Computed values

Calculations on elemental iron (space group I4/mmm) with PBE yield a unit cell volume (2 atoms) of 21.53 Å³.
With PBEsol, we obtain for AlInMgO4 (space group R3m) a unit cell volume (hexagonal axes) of 234.7 Å³ and a number of formula units Z of 3.
With r²SCAN, we obtain for IrOsSi2U (space group P4/nmm) a unit cell volume of 167.8 Å³ and a number of formula units Z of 2.
With r2SCAN+U, we obtain for CeF6Mo (space group Fm-3m) a unit cell volume of 666.2 Å³, a number of formula units Z of 4 and a volume per atom of 20.82 Å³.
Calculations on KRb2Cu3As2 (space group R-3m) with HISS yield a unit cell volume (hexagonal axes) of 655.3 Å³ and a number of atoms in the cell of 24.
With PET-OMAD-S (machine-learned potential), we obtain for AlLa (space group Cmcm) a unit cell volume (16 atoms) of 406.8 Å³ and a volume per atom of 25.42 Å³.
With MACE-MPA-0 (machine-learned potential), we obtain for Gd3NSn (space group Pm-3m) a unit cell volume (Z = 1) of 115.2 Å³ and a volume per atom of 23.03 Å³.
With PET-OMat-S (machine-learned potential), we obtain for Ti8Fe2ZnCd (space group I4/mmm) a unit cell volume (24 atoms) of 379.8 Å³ and a volume per atom of 15.83 Å³.
Calculations on PmRb3Tb2Te6 (space group C2/m) with r2SCAN+rVV10 yield a unit cell volume (Z = 2) of 896.9 Å³.
Calculations on Co2TaTe2 (space group Pnma) with r2SCAN+rVV10 yield a unit cell volume (20 atoms) of 391.0 Å³ and a volume per atom of 19.55 Å³.
With r²SCAN, we obtain for IrSiZn2 (space group P6_3/mmc) a unit cell volume of 117.4 Å³ and a number of formula units Z of 2.
Calculations on Ba3Bi3Mg2 (space group P-4m2) with PBE yield a unit cell volume (Z = 1) of 321.0 Å³ and a volume per atom of 40.12 Å³.
Calculations on RbGe3NbO9 (space group P-6c2) with r2SCAN+rVV10 yield a unit cell volume (Z = 2) of 436.5 Å³.
With r²SCAN, we obtain for HfLa2NiO6 (space group P2_1/c) a unit cell volume (Z = 2) of 260.4 Å³.
Calculations on Cd3HgS4 (space group P3m1) with PET-OMAD-S (machine-learned potential) yield a unit cell volume (8 atoms) of 199.1 Å³.
With r²SCAN, we obtain for AgCl6CoCs2 (space group Fm-3m) a unit cell volume (40 atoms) of 1040 Å³.
Calculations on Bi2CaMg2 (space group P-3m1) with r2SCAN+D3(BJ) yield a unit cell volume of 147.6 Å³ and a number of formula units Z of 1.
Calculations on LaGa2Si2 (space group P-3m1) with r2SCAN+SOC yield a unit cell volume (5 atoms) of 109.0 Å³.
With PBEsol, we obtain for Ga2Hf3O2Zr3 (space group Cm) a unit cell volume (20 atoms) of 324.4 Å³.
Calculations on Al3AsPSb (space group Imm2) with PBE yield a unit cell volume (Z = 2) of 295.6 Å³.
With PBEsol, we obtain for Sc2MoSi2 (space group P4/mbm) a unit cell volume (Z = 2) of 167.2 Å³ and a volume per atom of 16.72 Å³.
With PET-OMat-S (machine-learned potential), we obtain for Hf3Si (space group Pm-3m) a unit cell volume (Z = 1) of 77.53 Å³.
Calculations on Mn4TaZr (space group F-43m) with SevenNet-l3i5 (machine-learned potential) yield a unit cell volume of 335.8 Å³, a number of atoms in the cell of 24 and a volume per atom of 13.99 Å³.
With BEEF-vdW, we obtain for In2PSb (space group I-42d) a unit cell volume (16 atoms) of 505.9 Å³.